DFT results

Compound	Space group	Theory	Remark	Result
VMo4	C2/m	r2SCAN meta-GGA	-	volume of the unit cell 151.4 Å³; number of formula units Z 2
Ag8Te	P4/nmm	r2SCAN+rVV10	-	conventional cell volume (Z = 2) 344.9 Å³; volume per atom 19.16 Å³
As4S3Te3	C2/m	PBE+D3(BJ)	-	unit-cell volume 480.9 Å³; number of atoms in the cell 20; volume per atom 24.04 Å³
HfZrO4	R-3m	r2SCAN meta-GGA	-	cell volume V (hexagonal axes, 18 atoms) 194.6 Å³; volume per atom 10.81 Å³
In6As5Sb	P3m1	MACE-MPA-0+D3(BJ) (machine-learned potential)	-	unit cell volume 356.5 Å³; number of formula units Z 1; volume per atom 29.71 Å³
Ti4GeN2	Cmcm	DFT (PBEsol)	-	unit cell volume (28 atoms) 337.7 Å³
LiYVO4	Pbcm	r2SCAN+U	-	volume of the unit cell 308.3 Å³; number of atoms in the cell 28
ScMn3Ag12	P4/mmm	DFT (PBEsol)	not the ground state	cell volume (Z = 1) 267.3 Å³